Calculated properties

According to r2SCAN, HfPt5Zn [P4/mmm] has a modulus of rigidity (G) of 81 GPa and an elastic modulus of 213 GPa.

According to r2SCAN, NaTl3Mo2O8 [P-3m1] has an O 2p PDOS per atom integrated over occupied states of 4.8 and a normalized first moment of the occupied O 2p projected density of states about the VBM of -2.33 eV.

At the N12 level, Hf5Mn4Ru [P4/mmm] shows an electronic DOS in a window of about ±0.2 eV centered on the Fermi energy of 1.042 states/eV per atom, a spin polarization near the Fermi level of -53.82 % and a largest local spin magnetic moment μ_spin of 0.793 μ_B.

At the r2SCAN+rVV10 level, Rb2MoS4 [Pnma] (for T = 300 K) shows a cubic anharmonic force as a percentage of the harmonic force at classical thermal displacements of 18, a percent of heat-carrying phonon scattering due to four-phonon processes of 23 and a Wigner coherence term as a percentage of total κ_L of 33.

According to r2SCAN + spin-orbit coupling, conduction electrons in BaSr5O6 [C2/m] has a thermoelectric power at 600 K and a carrier density of 1e+18 cm⁻³ of -608 uV/K, a thermoelectric power at 600 K and a carrier density of 1e+19 cm⁻³ of -411 uV/K, a thermoelectric power at 600 K and a carrier density of 1e+20 cm⁻³ of -220 uV/K and a thermoelectric power at 600 K and a carrier density of 1e+21 cm⁻³ of -69 uV/K.

According to r2SCAN, Na2H4InO4Cl [P4/nmm] has a conduction-band effective mass of 0.47 m₀.

At the r2SCAN level, K3MnCr2Se6 [C2/m] shows a heat of formation of -1.08 eV atom⁻¹.

According to PBEsol+DMFT, Y5ScIr3Pd3 [Imm2] has a calculated energy band gap of 0.00 eV.

According to r2SCAN, SrAg2AlS4 [I222] has a g(E_F) of 0.37 per eV per atom.

According to HSE06, Na2Sr2ZnHgBi2 [P-4m2] (superlattice with 2/2 periodicity) has a hole effective mass (harmonic mean over directions) of 0.236 m₀.

According to r2SCAN, KBa2ReN4 [P2_1] has a ∂E_g/∂p of 3.7 meV/GPa, a calculated dE_g/d ln V of -0.18 eV, a calculated direct-gap volume deformation potential a_V of 0.33 eV and a bulk modulus −V(∂P/∂V) of 49.8 GPa.

According to r2SCAN, LaYC4 [C2/m] has a g(E_F) of 0.29 per eV per atom.